Calculated properties

According to r2SCAN, LuZnGa₃ (space group I4̄m2, No. 119) has a conventional cell volume of 179.1 Å³ and a number of formula units Z of 2.